Computed values

## Ni$_9$InSn$_2$ in No. 123
r2SCAN results
shear elastic modulus: 84.4 GPa
E-modulus: 219 GPa
Poisson's ratio ν: 0.30
ρ: 9.68 g/cm^3
bulk modulus (K): 181 GPa
universal elastic anisotropy index: 0.45

## NaAlGe$_2$P$_4$ in No. 7
r2SCAN results
shear elastic modulus: 27 GPa
E-modulus: 72 GPa

## KSn$_2$(PO$_4$)$_3$ in No. 167
r2SCAN results
shear elastic modulus: 50.3 GPa
E-modulus: 134 GPa
Poisson's ratio ν: 0.33
ρ: 3.73 g/cm^3
bulk modulus (K): 131 GPa
universal elastic anisotropy index: 0.63
experiment: KSn2(PO4)3 (NASICON type, R-3): density 3.9443 g/cm³ (single crystal, 298 K, X-ray density, single-crystal X-ray diffraction)

## vanadium monoxide in No. 59
r2SCAN results
shear elastic modulus: 99 GPa
E-modulus: 252 GPa

## Cu$_6$RhF$_{12}$ in No. 148
r2SCAN results
shear elastic modulus: 22.1 GPa
E-modulus: 60.8 GPa
Poisson's ratio ν: 0.37
ρ: 5.30 g/cm^3
bulk modulus (K): 72.4 GPa
universal elastic anisotropy index: 0.65

## Sc6ON5 in C2/m
r2SCAN results
shear elastic modulus: 164 GPa
E-modulus: 390 GPa
Poisson's ratio ν: 0.19
ρ: 4.37 g/cm^3
bulk modulus (K): 210 GPa
universal elastic anisotropy index: 0.01

## WRu5Si4 in P4/mmm
r2SCAN results
shear elastic modulus: 126 GPa
E-modulus: 331 GPa
Poisson's ratio ν: 0.31
ρ: 10.4 g/cm^3
bulk modulus (K): 293 GPa
universal elastic anisotropy index: 0.57

## Yb$_6$Cu$_{23}$ in No. 225
r2SCAN results
shear elastic modulus: 38.7 GPa
E-modulus: 102 GPa
Poisson's ratio ν: 0.32
ρ: 9.59 g/cm^3
bulk modulus (K): 96.1 GPa
universal elastic anisotropy index: 1.1

## SrPd$_2$F$_8$ in No. 12
r2SCAN results
shear elastic modulus: 13.7 GPa
E-modulus: 36.6 GPa
Poisson's ratio ν: 0.33
ρ: 4.53 g/cm^3
bulk modulus (K): 22.8 GPa
universal elastic anisotropy index: 14

## sodium iron trifluoride in No. 63
r2SCAN+U results
shear elastic modulus: 27.1 GPa
E-modulus: 71.9 GPa
Poisson's ratio ν: 0.32
ρ: 3.85 g/cm^3
bulk modulus (K): 67.6 GPa
universal elastic anisotropy index: 0.75

## SrNiIn$_5$ in No. 123
r2SCAN results
shear elastic modulus: 27.7 GPa
E-modulus: 70.7 GPa
Poisson's ratio ν: 0.28
ρ: 7.14 g/cm^3
bulk modulus (K): 52.8 GPa
universal elastic anisotropy index: 0.34

## Ca$_2$LaBiN in No. 123
r2SCAN+rVV10 results
shear elastic modulus: 43.2 GPa
E-modulus: 106 GPa
Poisson's ratio ν: 0.23
ρ: 6.02 g/cm^3
bulk modulus (K): 65.8 GPa
universal elastic anisotropy index: 0.19